LaNb6Sn5 (R-3m) by r²SCAN => states at the Fermi level 0.44 per eV per atom
Ag1 Cu1 In2 S4 (I-42m, tetragonal) by r²SCAN shifted to the HSE06 gap => refractive index at long wavelengths 2.65, electronic permittivity 7.00, refractive index at 589 nm 2.69, birefringence at long wavelengths 0.068, birefringence at 589 nm 0.194, onset of direct absorption at 1 per μm 1.10 eV
Sr3Ca4Sn3N2 (Cmmm) by r²SCAN => computed band gap with spin-orbit coupling 0.00 eV
NbRh2Zn (I4/mmm) by r²SCAN => lowest optical phonon at the zone centre (negative if imaginary) 152.3 cm⁻¹
Ca3Be6(B3O10)(BO3)2F (P63/m) by r²SCAN => quadrupole coupling size (Be) 0.278 MHz, highest NQR line (Be) 0.142 MHz, field gradient Vzz (F) -2.13 ×10²¹ V/m², field gradient's asymmetry (F) 0.00
Hf1 O4 Si1 (I41/amd, tetragonal), substitutional N on the O site next to substitutional Y on the Hf site by HSE => net spin moment (charge 0) 2 μB, net spin moment (charge -1) 1 μB, net spin moment (charge -2) 0 μB
ordered InGaS2.5Se0.5 (C2, monoclinic), [100] axis strained uniaxially by -4.5% by GGA-PBEsol => volume 20.2 Å³ per atom
film of cubic MgPd(110) on rhombohedral BiFeO3(11-20) by r²SCAN+rVV10 (remark: this method failed a lab check: work of separation) => work of separation 2.00 J/m²
ordered Mg0.75Cd0.25O (P-6m2, hexagonal) by HSE06+BSE => binding energy of the lowest direct exciton 0.499 eV, energy of the lowest bright exciton 2.657 eV, refractive index at 589 nm with excitons 1.971
Zn5Se4S (R3m), interstitial S, in the growth that favours it most by r²SCAN with HSE06 band edges => formation energy with Fermi level at valence band top (charge +2) 2.32 eV, formation energy with Fermi level at valence band top (charge +1) 2.14 eV, formation energy with Fermi level at valence band top (charge 0) 1.98 eV, formation energy with Fermi level at valence band top (charge -2) 7.04 eV
Ge1 La6 Zn5 (Cmmm, orthorhombic) by r²SCAN => elastic constant (C11) 90.2 GPa, elastic constant (C12) 26.2 GPa, elastic constant (C13) 41.8 GPa, elastic constant (C22) 85.9 GPa, elastic constant (C23) 38.7 GPa, elastic constant (C33) 74.6 GPa
K3 O4 Sb1 (P-43n, cubic) by HSE06+BSE => binding energy of the lowest direct exciton 1.860 eV, energy of the lowest bright exciton 3.338 eV, refractive index at 589 nm with excitons 1.753